{"compound": "orthorhombic Ni5Si2Y", "space_group": "Immm", "method": "DFT-r2SCAN", "formation energy [eV per atom]": -0.59}
{"compound": "tetragonal CuLiO2Se2U2", "space_group": "P-4m2", "method": "DFT-r2SCAN", "distance to the next valence band of its spin [eV]": 0.00}
{"compound": "cubic F6MoSc", "space_group": "Fm-3m", "method": "r²SCAN+U", "mean Bader charge (Sc) [e]": 2.28, "mean Bader charge (Mo) [e]": 2.25, "mean Bader charge (F) [e]": -0.76}
{"compound": "rhombohedral O6PdPtSr2", "space_group": "R-3", "method": "DFT-r2SCAN", "remark": "without LO-TO splitting", "highest zone-center phonon [cm⁻¹]": 608}
{"compound": "cubic Cu3In7", "space_group": "Im-3m", "method": "DFT-r2SCAN", "formation energy [eV per atom]": 0.00}
{"compound": "monoclinic As3Be2NSi2", "space_group": "C2", "method": "MS-PBEl", "theoretical band gap [eV]": 1.03}
{"compound": "monoclinic Se2Si", "space_group": "P21/c", "system": "selenium-site arsenic, site 4e at 0.42 0.17 0.4, in the growth that favours it most", "method": "r²SCAN+rVV10 with HSE06 band edges", "formation energy with Fermi level at valence band top (charge +1) [eV]": 0.75, "formation energy with Fermi level at valence band top (charge 0) [eV]": 1.05, "formation energy with Fermi level at valence band top (charge -1) [eV]": 2.59}
{"compound": "orthorhombic Li2O", "space_group": "Pnma", "system": "lithium-site zinc, site 4c at 0.14 0.25 0.58", "method": "DFT-HSE06", "transition level above valence band (+1/-1) [eV]": 5.08, "transition level below conduction band (+1/-1) [eV]": 2.41, "transition level above valence band (-1/-2) [eV]": 5.71, "transition level below conduction band (-1/-2) [eV]": 1.78, "transition level above valence band (-2/-3) [eV]": 6.11, "transition level below conduction band (-2/-3) [eV]": 1.38}
{"compound": "tetragonal B2CS", "space_group": "I-42d", "system": "native carbon interstitial", "method": "r²SCAN with HSE06 band edges", "remark": "further charges may be stable", "unpaired electrons (charge +2)": 0.00, "unpaired electrons (charge +1)": 1, "unpaired electrons (charge 0)": 2}
{"compound": "monoclinic PaS4Tl4", "space_group": "C2/m", "method": "r²SCAN+rVV10", "energy above hull [meV/atom]": 0.0, "cohesive energy [eV/atom]": 4.15, "density [g/cm³]": 7.73, "formation energy with spin-orbit coupling [eV/atom]": -0.912}
{"compound": "trigonal AsBGaN", "space_group": "P3m1", "method": "DFT-r2SCAN", "volume [Å³ per atom]": 12.7}
{"compound": "Sc2Rh", "space_group": "I4/mcm", "method": "DFT-r2SCAN", "wavelength (dip in reflectance) [nm]": 430, "reflectance (dip in reflectance) [%]": 39}
{"compound": "trigonal I6KSbV", "space_group": "P312", "method": "r²SCAN+U+rVV10", "electron mass (in the ab plane) [m_e]": 1.4, "electron mass (along c) [m_e]": 0.84}
{"compound": "K4ReO4", "space_group": "C2/m", "method": "DFT-r2SCAN", "electron density of states mass [m_e]": 8.2, "effective density of conduction states at 300 K [per cm³]": 5.9e+20, "distance to the next conduction band of its spin [eV]": 0.28, "hole mass [m_e]": 23, "hole density of states mass [m_e]": 11, "effective density of valence states at 300 K [per cm³]": 9.1e+20}
{"compound": "monoclinic AgCmS2", "space_group": "P21/c", "method": "r²SCAN shifted to the HSE06 gap", "refractive index at long wavelengths": 2.81, "electronic permittivity": 7.89, "refractive index at 589 nm": 3.11, "birefringence at long wavelengths": 0.087, "birefringence at 589 nm": 0.131, "onset of direct absorption at 1 per μm [eV]": 2.60}
{"compound": "Sr2SiSe2S2", "space_group": "P21/m", "system": "at 300 K", "method": "r²SCAN+rVV10", "cubic forces at classical thermal displacements percent of harmonic": 18, "four phonon percent of heat carrying phonons scattering": 23, "tunnelling percent of conductivity": 16}